Computed values

PBEsol+DMFT gives Cu₄S₃O in I-42m an electronic specific heat coefficient Cel/T of 7.352 mJ/(mol K²).
r2SCAN+rVV10 predicts that amorphous GeSb2Te4 (remark: a learned potential made the glass) has a vibrational entropy at 300 K of 5.94 k_B per atom and a zero-point energy of 17.7 meV per atom.
PBEsol+DMFT gives Cr₃IrN in Pm-3m an electronic specific heat coefficient Cel/T of 28.705 mJ/(mol K²).
PBEsol+DMFT gives TaNiGa in Cmcm ((010) plane strained biaxially by -3%) an electronic specific heat coefficient Cel/T of 3.354 mJ/(mol K²).
r2SCAN gives Ti₂Rh₃ in I4/mmm a distance to the convex hull of 81 meV per atom, a cohesive energy per atom of 5.90 eV per atom, a D(EF) of 0.75 per eV per atom, a band-structure Sommerfeld coefficient γ_band of 8.80 mJ/(mol K²) and a mass density of 9.16 g/cm^3.
r2SCAN+U predicts that Mn₂V₃O₈ in C2/m has a vibrational contribution to the entropy at 50 K of 10 J/(mol K), a vibrational contribution to the entropy at 100 K of 49 J/(mol K), a vibrational contribution to the entropy at 200 K of 146 J/(mol K), a vibrational contribution to the entropy at 298 K of 234 J/(mol K), a vibrational contribution to the entropy at 600 K of 428 J/(mol K) and a vibrational contribution to the entropy at 1000 K of 585 J/(mol K).
PBEsol+DMFT predicts that HfFe₆Ge₄Si₂ in P6/mmm has an electronic specific heat coefficient Cel/T of 162.2 mJ/(mol K²).
r2SCAN+rVV10 gives BaCuGa in P-1 a distance to the convex hull of 61 meV per atom, a cohesive energy per atom of 3.41 eV per atom, a D(EF) of 0.51 per eV per atom, a band-structure Sommerfeld coefficient γ_band of 3.60 mJ/(mol K²) and a mass density of 5.12 g/cm^3.
r2SCAN predicts that Ni₃Sn₂As₂ in R-3m has a distance to the convex hull of 117 meV per atom, a cohesive energy per atom of 3.89 eV per atom, a D(EF) of 0.63 per eV per atom, a band-structure Sommerfeld coefficient γ_band of 10.29 mJ/(mol K²), a mass density of 8.15 g/cm^3 and a formation energy per atom including spin-orbit coupling of -0.141 eV per atom.
r2SCAN gives SrPt₅Si₃ in Cmcm a distance to the convex hull of 10 meV per atom, a cohesive energy per atom of 5.80 eV per atom, a D(EF) of 0.33 per eV per atom, a band-structure Sommerfeld coefficient γ_band of 7.02 mJ/(mol K²), a mass density of 12.15 g/cm^3 and a formation energy per atom including spin-orbit coupling of -0.858 eV per atom.
r2SCAN gives Ca₂Rh₄GeAs₃ in P-4m2 a distance to the convex hull of 46 meV per atom, a cohesive energy per atom of 4.68 eV per atom, a D(EF) of 0.40 per eV per atom, a band-structure Sommerfeld coefficient γ_band of 9.4 mJ/(mol K²) and a mass density of 7.39 g/cm^3.
r2SCAN predicts that Ti₂Rh₅Si in Pbam has a distance to the convex hull of 0.0 meV per atom, a cohesive energy per atom of 6.10 eV per atom, a D(EF) of 0.42 per eV per atom, a band-structure Sommerfeld coefficient γ_band of 8.00 mJ/(mol K²) and a mass density of 9.68 g/cm^3.
r2SCAN predicts that K₂Cu₂MgSe₄ in C2/m has a distance to the convex hull of 64 meV per atom, a cohesive energy per atom of 3.25 eV per atom, a D(EF) of 0.65 per eV per atom, a band-structure Sommerfeld coefficient γ_band of 13.77 mJ/(mol K²) and a mass density of 4.26 g/cm^3.
r2SCAN gives La8Co3Rh in Cm a distance to the convex hull of 143 meV per atom, a cohesive energy per atom of 4.31 eV per atom, a D(EF) of 0.73 per eV per atom, a band-structure Sommerfeld coefficient γ_band of 20.6 mJ/(mol K²) and a mass density of 5.80 g/cm^3.
PBEsol predicts that Pt2SeS in Fmmm has an αV/3 (300 K) of 3.039 ppm/K, a Grüneisen parameter at 300 K of 0.586, a molar heat capacity at constant pressure and 300 K of 90.32 J/(mol K) and an entropy (298.15 K) of 127.64 J/(mol K).
r2SCAN predicts that PbTa₄O₁₁ in R32 has a vibrational contribution to the entropy at 50 K of 35 J/(mol K), a vibrational contribution to the entropy at 100 K of 101 J/(mol K), a vibrational contribution to the entropy at 200 K of 230 J/(mol K), a vibrational contribution to the entropy at 298 K of 341 J/(mol K), a vibrational contribution to the entropy at 600 K of 578 J/(mol K) and a vibrational contribution to the entropy at 1000 K of 771 J/(mol K).